First-principles data

Within r2SCAN meta-GGA, B2 CaHg is found to have a unit cell volume (Z = 1) of 52.94 Å³. Within r2SCAN-L, PtNiAgAl3 (space group No. 99) is found to have a unit cell volume of 85.44 Å³ and a number of formula units Z of 1. CaUF6 (space group P42/m) was studied in r2SCAN+U, where its unit cell volume equals 229.8 Å³, its number of formula units Z equals 2 and its volume per atom equals 14.36 Å³. Zr2AlC MAX phase was studied in DFT-LDA, where its unit cell volume equals 133.0 Å³, its number of atoms in the cell equals 8 and its volume per atom equals 16.62 Å³. Within r2SCAN meta-GGA, TaCu (space group Pnma) is found to have a unit cell volume of 119.2 Å³ and a number of atoms in the cell of 8. CrFe2AuN (space group No. 123) was studied in LAK (remark: doubtful), where its unit cell volume (5 atoms) equals 65.57 Å³. ScGaAl2O6 (space group No. 8) was studied in GGA-PBEsol, where its unit cell volume (Z = 2) equals 198.0 Å³ and its volume per atom equals 9.898 Å³. Within r2SCAN+rVV10, C4H9Br2NO2 (space group No. 19) is found to have a unit cell volume (72 atoms) of 833.8 Å³. Si5C3 (space group No. 6) was studied in rev-vdW-DF2, where its unit cell volume equals 102.7 Å³, its number of formula units Z equals 1 and its volume per atom equals 12.84 Å³. Hf3Si3N8 (space group No. 5) was studied in r2SCAN meta-GGA, where its unit cell volume equals 324.7 Å³, its number of atoms in the cell equals 28 and its volume per atom equals 11.60 Å³. Within r2SCAN meta-GGA, Y6NiAl2 (space group Immm) is found to have a unit cell volume (Z = 4) of 958.0 Å³. Pb2Mo(PO4)(P2O7) (space group P21/c) was studied in r2SCAN+U, where its unit cell volume equals 923.4 Å³ and its number of formula units Z equals 4. W2Ru3 (space group No. 139) was studied in PET-MAD-S 1.6 (machine-learned potential), where its unit cell volume equals 146.2 Å³ and its number of formula units Z equals 2. Within HSE06 hybrid DFT, Ba2SrCaSe2S2 (space group No. 10) is found to have a unit cell volume of 245.5 Å³, a number of formula units Z of 1 and a volume per atom of 30.68 Å³. Within r2SCAN+rVV10, NbReO4Cl4 (space group No. 5) is found to have a unit cell volume of 418.8 Å³, a number of atoms in the cell of 20 and a volume per atom of 20.94 Å³. NbW2 (space group P21/m) was studied in PET-OMAD-S (machine-learned potential), where its unit cell volume (6 atoms) equals 97.61 Å³. Within r2SCAN meta-GGA, LiScIn4S8 (space group No. 160) is found to have a unit cell volume (hexagonal axes, Z = 3) of 940.4 Å³. Within HSE06 hybrid DFT, AgBO2 (space group C2/c) is found to have a unit cell volume of 201.0 Å³, a number of formula units Z of 4 and a volume per atom of 12.56 Å³. Within PBE+D3(BJ), InS (space group P-6m2) is found to have a unit cell volume (Z = 4) of 207.6 Å³. Ru3Pd3Al5Sn (space group No. 35) was studied in r2SCAN meta-GGA, where its unit cell volume equals 342.2 Å³, its number of formula units Z equals 2 and its volume per atom equals 14.26 Å³. MnPdF4 (space group Cmmm) was studied in HSE06 hybrid DFT, where its unit cell volume (12 atoms) equals 164.5 Å³. double perovskite Ba2YbTaO6 was studied in GGA-PBE, where its unit cell volume equals 607.2 Å³ and its number of formula units Z equals 4. Cs2CoO3 (space group C2/m) was studied in HSE06 hybrid DFT, where its unit cell volume equals 538.6 Å³ and its number of atoms in the cell equals 24. Ba4Pd (space group Pm-3m) was studied in GGA-PBEsol, where its unit cell volume equals 246.8 Å³ and its number of formula units Z equals 1. MnP2O7 (space group No. 5) was studied in r2SCAN+U, where its unit cell volume (20 atoms) equals 211.2 Å³. Within PET-OMAD-S+D3(BJ) (machine-learned potential), ordered Na0.5Li0.5Ta0.5Nb0.5O3 (space group No. 146) is found to have a unit cell volume (hexagonal axes) of 331.6 Å³, a number of atoms in the cell of 30 and a volume per atom of 11.05 Å³. BaAg4S3 (space group No. 1) was studied in r2SCAN+rVV10, where its unit cell volume (48 atoms) equals 1099 Å³ and its volume per atom equals 22.90 Å³. CuIrTe2 (space group No. 160) was studied in optB86b-vdW, where its unit cell volume (hexagonal axes) equals 275.9 Å³ and its number of formula units Z equals 3. BaSr2Pt (space group No. 63) was studied in r2SCAN+rVV10, where its unit cell volume (16 atoms) equals 631.4 Å³. Within SevenNet-0 (machine-learned potential), Ga3PAs2 (space group No. 156) is found to have a unit cell volume of 136.3 Å³, a number of atoms in the cell of 6 and a volume per atom of 22.72 Å³. FePd (space group No. 194) was studied in GGA-PBEsol, where its unit cell volume equals 53.02 Å³ and its number of formula units Z equals 2. Sc3AuIn2 (space group P4/mmm) was studied in PET-OMat-S (machine-learned potential), where its unit cell volume (Z = 1) equals 130.7 Å³.